DFT results

Sc₂Pt₂Ga [C2/c]
functional: r²SCAN
reflectivity for light of wavelength 450 nm: 43 %
reflectivity for light of wavelength 550 nm: 47 %
reflectivity for light of wavelength 633 nm: 55 %
reflectivity for light of wavelength 650 nm: 57 %

Ca₂RhC₂ [P3̄m1]
functional: r²SCAN
reflectivity for light of wavelength 450 nm: 38 %
reflectivity for light of wavelength 550 nm: 44 %
reflectivity for light of wavelength 633 nm: 32 %
reflectivity for light of wavelength 650 nm: 30 %

C15b HfNi₅
functional: r²SCAN
reflectivity for light of wavelength 450 nm: 52 %
reflectivity for light of wavelength 550 nm: 61 %
reflectivity for light of wavelength 633 nm: 67 %
reflectivity for light of wavelength 650 nm: 67 %

rock-salt thulium monoarsenide
functional: r²SCAN
reflectivity for light of wavelength 450 nm: 35 %
reflectivity for light of wavelength 550 nm: 36 %
reflectivity for light of wavelength 633 nm: 38 %
reflectivity for light of wavelength 650 nm: 38 %